Calculated properties

r2SCAN+rVV10 predicts that C$_{5}$H$_{11}$NO$_{2}$ (Pnma) has an electron band mass of 1.90 mₑ. DFT-r2SCAN gives RhV$_{12}$Si$_{3}$ (Pmmm) a Fermi-level DOS projected onto V 3d orbitals (per eV per V atom) of 1.03, a Fermi-level DOS projected onto Rh 4d orbitals (per eV per Rh atom) of 0.29 and a Fermi-level DOS projected onto Si 3p orbitals (per eV per Si atom) of 0.15. DFT-r2SCAN predicts that neodymium oxyfluoride (Pnma) has an electron effective mass m$_{e}$* along the a direction of 1.1 mₑ, an electron effective mass along the c axis of 1.7 mₑ and an electron effective mass along [010] of 2.6 mₑ. DFT-r2SCAN predicts that SnPtS (Pca2$_{1}$) (T = 300 K) has a frequency ω at which the normalized cumulative κ$_{L}$ of 100 nm grains reaches 50% of 69 1/cm and a frequency ω at which the normalized cumulative κ$_{L}$ of 100 nm grains reaches 90% of 112 1/cm. mBEEF gives W2Co3Cu (R-3m) (on the lattice of Nb2Co3Cu) a magnetic moment of 0.98 μ_B/atom. r2SCAN + spin-orbit coupling gives hole carriers in TiHf$_{7}$O$_{16}$ (P$\bar{1}$) a Seebeck coefficient (1e+18 cm⁻³ doping, 300 K) of 683 μV/K, a Seebeck coefficient (1e+19 cm⁻³ doping, 300 K) of 485 μV/K, a Seebeck coefficient (1e+20 cm⁻³ doping, 300 K) of 289 μV/K and a Seebeck coefficient (1e+21 cm⁻³ doping, 300 K) of 100 μV/K. r2SCAN+U gives NaCa2MoF8 (Cmmm) a minimum Mo–F interatomic distance of 2.06 Å, a minimum Na–F interatomic distance of 2.18 Å and a minimum Ca–F interatomic distance of 2.20 Å. r2SCAN+rVV10 gives NpTl$_{3}$S$_{3}$ (P2$_{1}$/m) a S 3p PDOS per atom integrated over occupied states of 4.5 and a mean energy of the filled sulfur 3p states measured from the Fermi level of -3.67 eV. r2SCAN+U gives VCrO$_{3}$ (P1) an electron effective mass along [010] of 4.8 mₑ and an electron effective mass m$_{e}$* along the a direction of 35 mₑ. DFT-HSE06 predicts that a random substitutional alloy of Fe$_{2}$Mn$_{0.25}$V$_{0.75}$Al (Fm$\bar{3}$m) (remark: HSE06's gap comes out narrower than the semilocal one, so one of them is wrong) has a calculated band-gap energy of 0.11 eV. GW (G₀W₀@r2SCAN) predicts that Mg$_{5}$Se$_{4}$S (Immm) has a calculated band-gap energy of 3.60 eV. PET-OMat-S+D3(BJ) (machine-learned potential) gives Ga$_{4}$InP$_{5}$ (I$\bar{4}$m2) a second-order elastic constant C$_{44}$ of 56.11 GPa, a ν$_{H}$ of 0.262, a Vickers hardness (empirical model) of 6.564 GPa, a polycrystalline longitudinal sound velocity of 5.602 km/s, a v$_{t}$ (polycrystal) of 3.180 km/s and a Debye temperature Θ$_{D}$ from the average sound velocity of 380.4 K.